Simulation summary

formula	space group	system	theory	remark	result
orthorhombic SrCaTi₂O₆	Pmc2₁, #26	valence-band holes	HSE06 + SOC	-	S (300 K, doping 1e+18 cm⁻³) 752 uV/K; S (300 K, doping 1e+19 cm⁻³) 554 uV/K; S (300 K, doping 1e+20 cm⁻³) 357 uV/K; S (300 K, doping 1e+21 cm⁻³) 174 uV/K
tetragonal AgAlSiSe₄	I4̄, #82	conduction-band electrons	r2SCAN + SOC	-	S (300 K, doping 1e+18 cm⁻³) -335 uV/K; S (300 K, doping 1e+19 cm⁻³) -158 uV/K; S (300 K, doping 1e+20 cm⁻³) -78 uV/K; S (300 K, doping 1e+21 cm⁻³) -44 uV/K
SrMgH4	Cmc21	electrons	r2SCAN + SOC	-	S (300 K, doping 1e+18 cm⁻³) -567 uV/K; S (300 K, doping 1e+19 cm⁻³) -371 uV/K; S (300 K, doping 1e+20 cm⁻³) -192 uV/K; S (300 K, doping 1e+21 cm⁻³) -66 uV/K
monoclinic TeS₂O₈	C2/m, #12	valence-band holes	HSE06 + SOC	-	S (300 K, doping 1e+18 cm⁻³) 762 uV/K; S (300 K, doping 1e+19 cm⁻³) 564 uV/K; S (300 K, doping 1e+20 cm⁻³) 366 uV/K; S (300 K, doping 1e+21 cm⁻³) 168 uV/K
perovskite lanthanum indium oxide	-	valence-band holes	r2SCAN + SOC	-	S (300 K, doping 1e+18 cm⁻³) 577 uV/K; S (300 K, doping 1e+19 cm⁻³) 381 uV/K; S (300 K, doping 1e+20 cm⁻³) 206 uV/K; S (300 K, doping 1e+21 cm⁻³) 122 uV/K
tetragonal MgHg₂CdSe₄	I4̄2m, #121	conduction-band electrons	r2SCAN + SOC	The undoped crystal's own electrons and holes change the coefficient by 10 μV/K or more up to 10¹⁸ per cm³ at 900 K, and the second set's often at heavier doping and lower temperature too. Those values hang on the gap, and on giving electrons and holes the same relaxation time. r2SCAN usually makes a gap too narrow. HSE06 gives these bands a gap of 1.03 eV	S (300 K, doping 1e+18 cm⁻³) -180 uV/K; S (300 K, doping 1e+19 cm⁻³) -59 uV/K
K3NO4	Pnma	holes	r2SCAN + SOC	The holes are so heavy that they may hop rather than move in bands, which the calculation assumes	S (300 K, doping 1e+18 cm⁻³) 833 uV/K; S (300 K, doping 1e+19 cm⁻³) 634 uV/K; S (300 K, doping 1e+20 cm⁻³) 436 uV/K; S (300 K, doping 1e+21 cm⁻³) 235 uV/K
orthorhombic Sc₂TiO₅	Cmc2₁, #36	conduction-band electrons	HSE06 + SOC	-	S (300 K, doping 1e+18 cm⁻³) -712 uV/K; S (300 K, doping 1e+19 cm⁻³) -514 uV/K; S (300 K, doping 1e+20 cm⁻³) -317 uV/K; S (300 K, doping 1e+21 cm⁻³) -134 uV/K
monoclinic Mg₂TiTa₂N₆	C2/m, #12	conduction-band electrons	r2SCAN + SOC	The undoped crystal's own electrons and holes change the coefficient by 10 μV/K or more up to 10¹⁸ per cm³ at 900 K, and the second set's often at heavier doping and lower temperature too. Those values hang on the gap, and on giving electrons and holes the same relaxation time. r2SCAN usually makes a gap too narrow. HSE06 gives these bands a gap of 1.65 eV	S (300 K, doping 1e+18 cm⁻³) -452 uV/K; S (300 K, doping 1e+19 cm⁻³) -261 uV/K; S (300 K, doping 1e+20 cm⁻³) -126 uV/K; S (300 K, doping 1e+21 cm⁻³) -50 uV/K
Ba2Ca2P2O	I4/mmm	electrons	r2SCAN + SOC	The undoped crystal's own electrons and holes change the coefficient by 10 μV/K or more up to 10¹⁸ per cm³ at 900 K, and the second set's often at heavier doping and lower temperature too. Those values hang on the gap, and on giving electrons and holes the same relaxation time. r2SCAN usually makes a gap too narrow. HSE06 gives these bands a gap of 1.09 eV	S (300 K, doping 1e+18 cm⁻³) -359 uV/K; S (300 K, doping 1e+19 cm⁻³) -174 uV/K; S (300 K, doping 1e+20 cm⁻³) -55 uV/K
monoclinic Ba₂SnSbAs	P2₁/m, #11	valence-band holes	HSE06 + SOC	-	S (300 K, doping 1e+18 cm⁻³) 449 uV/K; S (300 K, doping 1e+19 cm⁻³) 262 uV/K; S (300 K, doping 1e+20 cm⁻³) 103 uV/K; S (300 K, doping 1e+21 cm⁻³) 17 uV/K
monoclinic C₆H₄Cu₂N₄S₂	P2₁/c, #14	valence-band holes	r2SCAN + SOC	The undoped crystal's own electrons and holes change the coefficient by 10 μV/K or more up to 10¹⁹ per cm³ at 900 K, and the second set's often at heavier doping and lower temperature too. Those values hang on the gap, and on giving electrons and holes the same relaxation time. r2SCAN usually makes a gap too narrow. HSE06 gives these bands a gap of 2.05 eV	S (300 K, doping 1e+18 cm⁻³) 640 uV/K; S (300 K, doping 1e+19 cm⁻³) 443 uV/K; S (300 K, doping 1e+20 cm⁻³) 253 uV/K; S (300 K, doping 1e+21 cm⁻³) 101 uV/K
rhombohedral BaZn(SeO₄)₂	R3̄, #148	valence-band holes	r2SCAN + SOC	The holes are so heavy that they may hop rather than move in bands, which the calculation assumes	S (300 K, doping 1e+18 cm⁻³) 807 uV/K; S (300 K, doping 1e+19 cm⁻³) 608 uV/K; S (300 K, doping 1e+20 cm⁻³) 410 uV/K; S (300 K, doping 1e+21 cm⁻³) 214 uV/K
orthorhombic Y₃AsO₇	Cmcm, #63	valence-band holes	r2SCAN + SOC	-	S (300 K, doping 1e+18 cm⁻³) 566 uV/K; S (300 K, doping 1e+19 cm⁻³) 369 uV/K; S (300 K, doping 1e+20 cm⁻³) 183 uV/K; S (300 K, doping 1e+21 cm⁻³) 56 uV/K
triclinic CdC₂O₂N₂H₆I₂	P1̄, #2	valence-band holes	r2SCAN + SOC	-	S (300 K, doping 1e+18 cm⁻³) 647 uV/K; S (300 K, doping 1e+19 cm⁻³) 448 uV/K; S (300 K, doping 1e+20 cm⁻³) 249 uV/K; S (300 K, doping 1e+21 cm⁻³) 43 uV/K
BiCdS2Br	C2/m	electrons	r2SCAN + SOC	-	S (300 K, doping 1e+18 cm⁻³) -534 uV/K; S (300 K, doping 1e+19 cm⁻³) -338 uV/K; S (300 K, doping 1e+20 cm⁻³) -163 uV/K; S (300 K, doping 1e+21 cm⁻³) -28 uV/K
tetragonal Mg₃CdTe₄	P4̄m2, #115	valence-band holes	HSE06 + SOC	-	S (300 K, doping 1e+18 cm⁻³) 519 uV/K; S (300 K, doping 1e+19 cm⁻³) 324 uV/K; S (300 K, doping 1e+20 cm⁻³) 146 uV/K; S (300 K, doping 1e+21 cm⁻³) 40 uV/K
K2TiS3	C2/c	electrons	HSE06 + SOC	-	S (300 K, doping 1e+18 cm⁻³) -610 uV/K; S (300 K, doping 1e+19 cm⁻³) -413 uV/K; S (300 K, doping 1e+20 cm⁻³) -229 uV/K; S (300 K, doping 1e+21 cm⁻³) -59 uV/K
rhombohedral CsDyS₂	R3̄m, #166	valence-band holes	HSE	-	S (300 K, doping 1e+18 cm⁻³) 570 uV/K; S (300 K, doping 1e+19 cm⁻³) 373 uV/K; S (300 K, doping 1e+20 cm⁻³) 187 uV/K; S (300 K, doping 1e+21 cm⁻³) 64 uV/K
rhombohedral InGeSe	R3̄m, #166	valence-band holes	r2SCAN + SOC	The undoped crystal's own electrons and holes change the coefficient by 10 μV/K or more up to 10¹⁸ per cm³ at 600 K and up to 10¹⁹ at 900 K, and the second set's often at heavier doping and lower temperature too. Those values hang on the gap, and on giving electrons and holes the same relaxation time. r2SCAN usually makes a gap too narrow. HSE06 gives these bands a gap of 0.71 eV	S (300 K, doping 1e+18 cm⁻³) 376 uV/K; S (300 K, doping 1e+19 cm⁻³) 191 uV/K; S (300 K, doping 1e+20 cm⁻³) 63 uV/K
tetragonal HfSnO₄	I4₁md, #109	conduction-band electrons	r2SCAN + SOC	-	S (300 K, doping 1e+18 cm⁻³) -360 uV/K; S (300 K, doping 1e+19 cm⁻³) -174 uV/K; S (300 K, doping 1e+20 cm⁻³) -50 uV/K
orthorhombic KAl(BH₄)₄	Fddd, #70	valence-band holes	HSE06 + SOC	-	S (300 K, doping 1e+18 cm⁻³) 704 uV/K; S (300 K, doping 1e+19 cm⁻³) 505 uV/K; S (300 K, doping 1e+20 cm⁻³) 308 uV/K; S (300 K, doping 1e+21 cm⁻³) 122 uV/K
tetragonal Mg₂Cd₃TeS₄	I4̄m2, #119	valence-band holes	HSE06 + SOC	-	S (300 K, doping 1e+18 cm⁻³) 559 uV/K; S (300 K, doping 1e+19 cm⁻³) 367 uV/K; S (300 K, doping 1e+20 cm⁻³) 211 uV/K; S (300 K, doping 1e+21 cm⁻³) 61 uV/K
paraelectric antimony sulphoiodide	-	conduction-band electrons	HSE06 + SOC	-	S (300 K, doping 1e+18 cm⁻³) -527 uV/K; S (300 K, doping 1e+19 cm⁻³) -330 uV/K; S (300 K, doping 1e+20 cm⁻³) -142 uV/K; S (300 K, doping 1e+21 cm⁻³) -23 uV/K
monoclinic RbZn₄(BO₃)₃	P2/c, #13	valence-band holes	HSE06 + SOC	-	S (300 K, doping 1e+18 cm⁻³) 737 uV/K; S (300 K, doping 1e+19 cm⁻³) 539 uV/K; S (300 K, doping 1e+20 cm⁻³) 340 uV/K; S (300 K, doping 1e+21 cm⁻³) 141 uV/K
monoclinic MgZn₇O₈	Cm, #8	valence-band holes	r2SCAN + SOC	-	S (300 K, doping 1e+18 cm⁻³) 642 uV/K; S (300 K, doping 1e+19 cm⁻³) 445 uV/K; S (300 K, doping 1e+20 cm⁻³) 257 uV/K; S (300 K, doping 1e+21 cm⁻³) 108 uV/K
molybdenite (molybdenum(IV) sulfide)	P6₃/mmc, #194	valence-band holes	HSE06 + SOC	-	S (300 K, doping 1e+18 cm⁻³) 442 uV/K; S (300 K, doping 1e+19 cm⁻³) 248 uV/K; S (300 K, doping 1e+20 cm⁻³) 91 uV/K; S (300 K, doping 1e+21 cm⁻³) 21 uV/K
orthorhombic CdBe₂Se₃	Fdd2, #43	conduction-band electrons	HSE06 + SOC	-	S (300 K, doping 1e+18 cm⁻³) -319 uV/K; S (300 K, doping 1e+19 cm⁻³) -155 uV/K; S (300 K, doping 1e+20 cm⁻³) -66 uV/K
hexagonal cadmium hydroxide chloride	P6₃mc, #186	valence-band holes	HSE06 + SOC	-	S (300 K, doping 1e+18 cm⁻³) 781 uV/K; S (300 K, doping 1e+19 cm⁻³) 583 uV/K; S (300 K, doping 1e+20 cm⁻³) 385 uV/K; S (300 K, doping 1e+21 cm⁻³) 190 uV/K
tetragonal Ba₂Ag₂TeSF₂	P4mm, #99	conduction-band electrons	HSE06 + SOC	-	S (300 K, doping 1e+18 cm⁻³) -359 uV/K; S (300 K, doping 1e+19 cm⁻³) -174 uV/K; S (300 K, doping 1e+20 cm⁻³) -51 uV/K
monoclinic InNb₃O₉	P2₁, #4	valence-band holes	r2SCAN + SOC	The holes are so heavy that they may hop rather than move in bands, which the calculation assumes	S (300 K, doping 1e+18 cm⁻³) 766 uV/K; S (300 K, doping 1e+19 cm⁻³) 568 uV/K; S (300 K, doping 1e+20 cm⁻³) 370 uV/K; S (300 K, doping 1e+21 cm⁻³) 177 uV/K
paralaurionite (lead chloride hydroxide)	-	conduction-band electrons	r2SCAN + SOC	-	S (300 K, doping 1e+18 cm⁻³) -479 uV/K; S (300 K, doping 1e+19 cm⁻³) -284 uV/K; S (300 K, doping 1e+20 cm⁻³) -112 uV/K; S (300 K, doping 1e+21 cm⁻³) -19 uV/K